Simulation summary

Formula; Space group; Method; Result
Hf2Sn2S5Se3; Pm; DFT-LDA; unit cell volume (12 atoms) 268.5 Å³
Zr3SiP; Cmcm; r2SCAN meta-GGA; "unit cell volume 396.9 Å³; number of formula units Z 4; volume per atom 19.84 Å³"
Sc6RuS2; P-62m; r2SCAN meta-GGA; volume of the conventional unit cell (9 atoms) 170.4 Å³
FHfN; P21/c; HSE06 hybrid DFT; cell volume (12 atoms) 149.8 Å³
LiO3Sb; R-3c; DFT (PBEsol); "volume of the conventional unit cell (hexagonal axes) 313.8 Å³; number of formula units Z 6"
NbRu5Ge4; P4/mmm; HSE06 hybrid DFT; "cell volume V (Z = 1) 138.0 Å³; volume per atom 13.80 Å³"
D023 Al3Hf; -; r2SCAN meta-GGA; "unit cell volume 269.2 Å³; number of formula units Z 4"
Ag2Al4BiCuO12; Immm; r2SCAN meta-GGA; "unit cell volume (Z = 2) 386.8 Å³; volume per atom 9.670 Å³"
Pd2Sb2SrTi; I-42d; r2SCAN meta-GGA; "conventional cell volume 552.0 Å³; number of formula units Z 4"
Cu2F4Ni; Imma; PBE+U; "cell volume V 357.0 Å³; number of atoms in the cell 28"
S19W10; Pmc21; r2SCAN+rVV10; "unit-cell volume 1059 Å³; number of atoms in the cell 58; volume per atom 18.26 Å³"
CGeLu2; P63/mmc; r2SCAN+rVV10; "volume of the conventional unit cell 149.8 Å³; number of formula units Z 2; volume per atom 18.72 Å³"
NbTa8; I4/mmm; DFT (PBEsol); conventional cell volume (Z = 2) 317.9 Å³
CaMg6Ni6; Immm; r2SCAN meta-GGA; cell volume (Z = 2) 399.4 Å³
GeSbTe3; P-31m; HSE06 hybrid DFT; unit cell volume (10 atoms) 349.2 Å³
CaInSeS; R3m; r2SCAN meta-GGA; "volume of the conventional unit cell (hexagonal axes) 296.8 Å³; number of atoms in the cell 12"
SrGa2Se4; Cccm; MACE-MPA-0 (machine-learned potential); "unit cell volume 780.0 Å³; number of formula units Z 4"
Cr2P4TaW; Amm2; rev-vdW-DF2; "unit-cell volume 220.7 Å³; number of formula units Z 2; volume per atom 13.79 Å³"
AgBaBiPdSb; Pma2; DFT (PBEsol); "unit cell volume 515.1 Å³; number of atoms in the cell 20"
Ni6SiSb; P4/mmm; r2SCAN meta-GGA; unit cell volume (Z = 1) 91.92 Å³
Br5InTl4; I4/m; DFT (PBEsol); cell volume V (Z = 2) 702.2 Å³
Hf4AlN2Te; P-6m2; DFT (PBEsol); "conventional cell volume 127.8 Å³; number of formula units Z 1"
MgSe2Sn; P63mc; rVV10; "conventional cell volume (Z = 2) 235.2 Å³; volume per atom 29.39 Å³"
Mg2ZrRh4Ge; P4/mmm; r2SCAN+SOC; "unit cell volume (8 atoms) 119.8 Å³; volume per atom 14.97 Å³"